Computed values

1. CaZnGa3 in I4mm: DFT-r2SCAN shear modulus G 41.4 GPa, E 102 GPa, Poisson's ratio σ 0.23, density ρ 5.47 g/cc, bulk modulus (K) 63.4 GPa, universal elastic anisotropy (AU) 0.11